Computed values

* BaGeTeS (space group Pmn21): DFT-r2SCAN unit cell volume (8 atoms) 243.0 Å³, volume per atom 30.37 Å³
* InGa4Al2N7 (space group R3m, #160): SevenNet-0 (machine-learned potential) unit cell volume (hexagonal axes) 504.2 Å³, number of formula units Z 3, volume per atom 12.01 Å³
* GaSi2Sb (space group P63mc): r²SCAN+rVV10 volume of the unit cell 191.5 Å³, number of atoms in the cell 8
* fcc rhenium: PET-OMAD-S (machine-learned potential) unit cell volume (4 atoms) 58.42 Å³, volume per atom 14.61 Å³
* ScGaAl2O6 (space group R3, #146): DFT-PBEsol unit cell volume (hexagonal axes, Z = 3) 287.6 Å³
* LiTbMgHg4 (space group Amm2, #38): DFT-r2SCAN unit cell volume (28 atoms) 601.4 Å³
* Na2AgIn3 (space group Pmm2, #25): r²SCAN+rVV10 conventional cell volume (Z = 1) 142.0 Å³
* YNb4TcRu4 (space group P4/mmm, #123): DFT-r2SCAN unit cell volume 167.5 Å³, number of formula units Z 1
* Pb2FeNbO6 (space group Fm-3m): DFT-PBEsol unit cell volume 505.4 Å³, number of formula units Z 4, volume per atom 12.63 Å³
* SnGe (space group Fmmm, #69): PET-OMat-S (machine-learned potential) unit cell volume 386.7 Å³, number of formula units Z 8
* FePtNi2Si5 (space group Imm2, #44): DFT-PBEsol unit cell volume (18 atoms) 239.0 Å³, volume per atom 13.28 Å³
* YNbIr2Sb2 (space group Pmn21, #31): DFT-r2SCAN unit-cell volume (Z = 2) 258.1 Å³, volume per atom 21.51 Å³
* Ta3Cr (space group Immm, #71): DFT-r2SCAN unit cell volume (Z = 2) 131.4 Å³
* CdCN2 (space group I-4m2): LAK unit cell volume 137.5 Å³, number of formula units Z 2
* Ga3AlO3 (space group P-3, #147): DFT-r2SCAN volume of the unit cell (Z = 2) 184.7 Å³
* TiHf2NbSi4 (space group Pmmm, #47): DFT-PBE unit cell volume 131.8 Å³, number of formula units Z 1